Simulation summary

- SnSi5 (Imm2, no. 44): PET-OMAD-S (machine-learned potential) Debye temperature from elastic constants 412.9 K
- AgAlSiS4 (I-4): DFT-PBEsol Debye temperature from elastic constants 320.2 K
- GaAl2As3 (P3m1, no. 156): DFT-r2SCAN Debye temperature from elastic constants 379.3 K
- CdAl2Te4 (P-42m, no. 111): DFT-PBEsol Debye temperature from elastic constants 189.4 K